TaSe2 (R-3m)
functional: r2SCAN+D3(BJ)
cell volume (hexagonal axes): 202.6 Å³
number of atoms in the cell: 9

platinum
functional: MS-PBEl
unit cell volume (4 atoms): 59.61 Å³

KZnAlN2 (P3m1)
functional: r²SCAN
unit cell volume (5 atoms): 67.50 Å³

FeI3O9 (P63)
functional: GGA-PBE
remark: not the ground state
unit-cell volume (26 atoms): 407.0 Å³

ordered HgS0.75Te0.25 (I-42m)
functional: r²SCAN
unit-cell volume: 905.5 Å³
number of atoms in the cell: 32

YScZr (P3m1)
functional: GGA-PBEsol
cell volume V: 75.30 Å³
number of formula units Z: 1

Y2MgGeO6 (R3)
functional: r²SCAN
volume of the conventional unit cell (hexagonal axes): 330.9 Å³
number of atoms in the cell: 30

LaZr (Pm-3m)
functional: PET-MAD-S 1.6 (machine-learned potential)
unit cell volume (2 atoms): 56.21 Å³
volume per atom: 28.10 Å³

Cr2CoNi5 (I4/mmm)
functional: GGA-PBEsol
remark: doubtful
cell volume V: 169.9 Å³
number of formula units Z: 2

LiH2OBr (Cmcm)
functional: SevenNet-0 (machine-learned potential)
volume of the conventional unit cell: 525.4 Å³
number of atoms in the cell: 40

Cu2HgGeTeSe3 (Cm)
functional: HSE
unit cell volume (Z = 2): 396.0 Å³

AgCuF4 (P21)
functional: r²SCAN
unit cell volume: 156.5 Å³
number of formula units Z: 2

SrCd2Sb2 (P-3m1)
functional: GGA-PBE
unit cell volume: 157.1 Å³
number of atoms in the cell: 5
volume per atom: 31.41 Å³

CaAl2SnO6 (R3)
functional: MACE-MPA-0 (machine-learned potential)
conventional cell volume (hexagonal axes, Z = 3): 322.1 Å³

HfScRu (Pmmm)
functional: r²SCAN
unit cell volume (12 atoms): 224.8 Å³

ZrTa2C (I4/mmm)
functional: r²SCAN
volume of the conventional unit cell: 130.2 Å³
number of formula units Z: 2